Calculated properties

KNbMo2Si6N12 (R32, rhombohedral) by r2SCAN → total spin moment 0.00 μB per formula unit
K2ScCuP2 (P-4m2, tetragonal) by r2SCAN+rVV10 → total spin moment 0.00 μB per formula unit
La13Zn2 (P-1, triclinic) by r2SCAN → total spin moment 0.00 μB per formula unit
SnGe2Se3 (P3m1, trigonal) by r2SCAN+rVV10 → total spin moment 0.00 μB per formula unit
K22Si10O21 (P1, triclinic) by r2SCAN → total spin moment 0.00 μB per formula unit
AgAlGe2As4 (I-4) by r2SCAN → total spin moment 0.00 μB per formula unit
Ba5CAs2 (I-42d, tetragonal) by r2SCAN (remark: the magnetic order is undecided) → total spin moment 0.47 μB per formula unit
HfTiSbSe6 (P2_1/m, monoclinic) by r2SCAN+rVV10 (remark: the magnetic order is undecided) → total spin moment 0.07 μB per formula unit
PtS (P42/mmc) by r2SCAN → total spin moment 0.00 μB per formula unit
RbAuI3 (C2/m, monoclinic) by r2SCAN → total spin moment 0.00 μB per formula unit
MgMn2As2 (P-3m1, trigonal) by r2SCAN+rVV10 → total spin moment 0.00 μB per formula unit
Co3Cu (Pmmm) by PBEsol (remark: another spin order may be lower) → total spin moment 4.84 μB per formula unit
zircon-type ThGeO4 by HSE06 → total spin moment 0.00 μB per formula unit
B2 CoFe (Pm-3m) by r2SCAN → total spin moment 4.79 μB per formula unit
In2GaAl14Sb17 (Cm, monoclinic) by r2SCAN+rVV10 → total spin moment 0.00 μB per formula unit
RbAg3Se2 (C2/m) by r2SCAN+rVV10 → total spin moment 0.00 μB per formula unit
C12H11BNF3 (P1, triclinic) by r2SCAN+D4 → total spin moment 0.00 μB per formula unit
HfTiCu (P63/mmc) by r2SCAN → total spin moment 1.46 μB per formula unit
La2FeGaC (P4/mmm, tetragonal) by LDA+SOC → total spin moment 0.04 μB per formula unit
In2Ta4O11 (R-3c, rhombohedral) by r2SCAN → total spin moment 0.00 μB per formula unit
Mn3SnN (Cmcm) by HISS (remark: doubtful: it relaxed to a cell whose proportions differ from the given one's by over 8%; other calculations of this phase find no net moment) → total spin moment 12.99 μB per formula unit
RbNaS (P4/nmm, tetragonal) by r2SCAN+rVV10 → total spin moment 0.00 μB per formula unit
MnCoC2 (Pm) by r2SCAN (remark: another spin order may be lower) → total spin moment 3.51 μB per formula unit
RbNpCl6 (P-31c, trigonal) by r2SCAN+U → total spin moment 0.00 μB per formula unit
LiBaCrF6 (P21/c) by r2SCAN+U → total spin moment 3.00 μB per formula unit
LaY3O6 (R3, rhombohedral) by r2SCAN → total spin moment 0.00 μB per formula unit
HfZrCl8 (C2, monoclinic) by r2SCAN+rVV10 → total spin moment 0.00 μB per formula unit
CrSnO2 (P63/mmc) by PBEsol → total spin moment 2.94 μB per formula unit
Mn8TaSi7N16 (I-4, tetragonal) by r2SCAN → total spin moment 1.00 μB per formula unit
Ba4In6O13 (Iba2, orthorhombic) by HSE06 → total spin moment 0.00 μB per formula unit
Mn2Ni12InGa (I4/mmm, tetragonal) by r2SCAN (remark: another spin order may be lower) → total spin moment 13.09 μB per formula unit
Fe2Pt7 (Fmmm) by PBEsol+SOC (remark: another spin order may be lower) → total spin moment 7.91 μB per formula unit